DFT results

BaLa2Sb2 (space group P4/mbm) was studied in r²SCAN+rVV10, where its Ba 5d partial density of states at the Fermi level per eV per Ba atom equals 0.88, its La 5d partial density of states at the Fermi level per eV per La atom equals 1.18, its La 4f partial density of states at the Fermi level per eV per La atom equals 0.080, its Sb 5s partial density of states at the Fermi level per eV per Sb atom equals 0.007 and its Sb 5p partial density of states at the Fermi level per eV per Sb atom equals 0.082.
NiGeS3 (space group C2/m, no. 12) was studied in r²SCAN+rVV10, where its formation energy equals -0.4 eV per atom.
Within r2SCAN, MnNiCu2 (space group P4/mmm, no. 123) is found to have a resistivity × MFP, worst axis of 14.0 ×10⁻¹⁶ Ω m² and a degree of spin polarization of the current of 60 %.
Within r²SCAN with the coupling to phonons, Sc2ZnS (space group R-3m) (spin-orbit: if heavy) is found to have a γ (r2SCAN, with SOC correction if any) of 7.08 mJ/(mol K²).
Within r2SCAN, TaSbO4F2 (space group C2/m, no. 12) is found to have a theoretical density of 5.70 g/cm^3 and an E_coh of 5.43 eV per atom.
Within r²SCAN+rVV10, K2Li2Ba4Ag4Po3Te9 (space group Imm2, no. 44) is found to have a theoretical density of 6.29 g/cm^3, a formation energy ΔEcp relative to the most competing phases of 7 meV per atom and an E_coh of 3.43 eV per atom.
Eu2Zn7Al (space group P-4m2, no. 115) (+1% uniaxial deformation along [110]) was studied in HSE06, where its mean atomic volume equals 21 A^3/atom.
Within r2SCAN, HfTiGe (space group I4/mmm, no. 139) is found to have an unscreened plasma frequency of 3.13 eV, a Fermi velocity vF (rms) of 3.52 ×10⁵ m/s, a resistivity–mean free path product (ρλ) of 19.7 ×10⁻¹⁶ Ω m², a minimum plasma energy ħω_p of 1.82 eV, a largest intraband plasma frequency of 3.61 eV and a ρλ along the most favorable axis of 15.7 ×10⁻¹⁶ Ω m².
BiGeTe3 (space group C2/m, no. 12) (at a temperature of 300 K) was studied in r²SCAN+rVV10, where its median mean free path of heat carriers equals 7.6 nm, its κ-weighted median phonon speed equals 1.3 km s⁻¹ and its median relaxation time τ of the heat carriers equals 6.2 ps.
Within r2SCAN, Sc3PtN (space group Pnma) is found to have a Sc 3d PDOS per atom integrated over occupied states of 1.7, an EF-referenced center of mass of the occupied Sc 3d partial DOS of -2.38 eV, a Pt 5d PDOS per atom integrated over occupied states of 9.0, an EF-referenced center of mass of the occupied Pt 5d partial DOS of -3.52 eV, a N 2p PDOS per atom integrated over occupied states of 4.3 and an EF-referenced center of mass of the occupied N 2p partial DOS of -4.00 eV.
Ta6C3N (space group R3, no. 146) was studied in r2SCAN, where its shear modulus equals 141 GPa and its elastic modulus equals 365 GPa.
Within r²SCAN+U, FeTi2O2(PO4)2 (space group P21/c) is found to have an rms displacement of P along the a axis at 298 K of 0.067 angstrom, a root-mean-square displacement of phosphorus atoms along b at 298 K of 0.066 angstrom, a P c-axis RMS displacement at 298 K of 0.076 angstrom, an rms displacement of O along the a axis at 298 K of 0.098 angstrom, a root-mean-square displacement of oxygen atoms along b at 298 K of 0.090 angstrom and an O c-axis RMS displacement at 298 K of 0.099 angstrom.
BaGe3O4 (space group P-62c, no. 190) was studied in QSGW with the vertex, where its vertex-corrected QSGW band gap equals 4.22 eV and its Eg^dir (QSGW + vertex) equals 4.22 eV.
Within r2SCAN, Ag3Ga2Sn2 (space group P-1) is found to have a CIELAB lightness L* of 88, an a* of 2, a CIE 1976 b* coordinate of 0.00 and a C* of 2.
CrRh2Ir (space group Amm2, no. 38) was studied in r2SCAN, where its resistivity × MFP, worst axis equals 14.6 ×10⁻¹⁶ Ω m².
Zr2MnZn6 (space group P-3m1, no. 164) was studied in r²SCAN+SOC, where its Zr orbital magnetic moment (spin quantization axis along [−0.05 −0.10 1]) equals -0.003 Bohr magnetons and its Zr orbital magnetic moment (spin quantization axis along a) equals 0.001 Bohr magnetons.
Sc4In3N7 (space group R3m) (-4.5% uniaxial strain along [0001], other dimensions held) was studied in r2SCAN (remark: doubtful: two programs disagree under PBEsol), where its E_strain equals 30.96 meV per atom.
The (101) surface of RbGdTe4 (space group P4/nbm) (ending in Te over Te and RbGd) was studied in r²SCAN+rVV10, where its E_CBM − ESS (lowest unoccupied surface state) equals 0.29 eV and its mean in-plane tensile surface stress equals 0.0 N/m.
Gd2Mo4O15 (space group P-1, no. 2) was studied in r2SCAN, where its average Gd Bader charge equals 2.30 e, its average Mo Bader charge equals 2.79 e and its average O Bader charge equals -1.05 e.
Within PBEsol, with HSE06's band energies, ordered Mg0.25Zn0.75Se (space group I-42m, no. 121) is found to have a weighted electron mobility μ(m*_DOS/me)^(3/2) of 37 cm² V⁻¹ s⁻¹ and an electron mobility along [001] (tetragonal) or [0001] (trigonal or hexagonal) of 580 cm² V⁻¹ s⁻¹.
Ba2TaO4 (space group I4/mmm, no. 139) (+0.8% uniaxial deformation along [001]) was studied in MACE-MPA-0 (machine-learned potential), where its E_strain equals 0.266 meV per atom and its σ (uniaxial, tension positive) equals 0.605 GPa.
Within r²SCAN+rVV10 with HSE06 band edges, the Li3TaO4(001) [C2/c]/MnO2(110) [P42/mnm] interface is found to have a valence band offset ΔEv (positive if lower in the substrate) of -0.71 eV and a conduction band offset ΔEc (positive if lower in the substrate) of 3.67 eV.
Ca2Pt9In2Ga6 (space group R-3m, no. 166) was studied in r2SCAN, where its formation energy equals -0.8 eV per atom.
Ba4Ce3O10 (space group I4/mmm, no. 139) was studied in HSE06, where its theoretical minimum direct band gap equals 4.42 eV, its bandgap calculated with spin–orbit coupling (SOC) equals 4.04 eV and its theoretical minimum vertical band gap in the presence of SOC equals 4.23 eV.
Within r2SCAN, BaCuO2(O2) (space group P-1, no. 2) is found to have a stiffness coefficient c45 of -8.2 GPa, a stiffness coefficient c46 of -1.0 GPa and a stiffness coefficient c56 of -2.0 GPa.
Ga5P3Se2S (space group Pmm2, no. 25) (at a temperature of 600 K) was studied in r2SCAN, where its lattice contribution to the thermal conductivity along a within one grain of size 100 nm equals 6.7 W/m-K, its phonon thermal conductivity in the b direction inside one 100 nm grain equals 2.9 W/m-K and its lattice thermal conductivity along the c axis within a single 100 nm grain equals 3.5 W/m-K.
Within PBEsol, HfMn3CuZn (space group R3m, no. 160) is found to have a D(E) averaged from about 0.2 eV below to about 0.2 eV above EF of 0.919 states/eV per atom.
Within r²SCAN+U, double perovskite BaNdMn2O6 is found to have an O 2p PDOS per atom integrated over occupied states of 5.1 and an EF-referenced center of mass of the occupied O 2p partial DOS of -3.35 eV.
Within PET-OMAD-S (machine-learned potential), Ti2In2N (space group R-3m, no. 166) is found to have a frequency of the lowest Γ-point optical mode (negative values denote imaginary frequencies) of 81.72 cm-1.
the Ni2In/InAlP2(001) interface was studied in r²SCAN with HSE06 band edges (remark: this method failed its lab check), where its n-SBH equals 1.24 eV and its p-SBH equals 0.99 eV.
Within HSE06, BaHfSe3 (space group Cmcm, no. 63) is found to have a theoretical bandgap energy of 0.9 eV.
A (010) slab of columbite-type ZnV2O6 (outermost layer 2 O, subsurface 4 O, from the bulk band edges) was studied in HSE06, where its E_vac − E_VBM equals 9.4 eV.